Q: What does r2SCAN+rVV10 give for CsCuK$_4$Sb$_2$ (R$\bar{3}$m)?
A: The electron effective mass is 0.24 electron masses.

Q: What does r2SCAN+rVV10 give for Ba$_2$Mg$_2$OSb$_2$ (P6$_3$/mmc)?
A: The electron effective mass is 0.32 electron masses.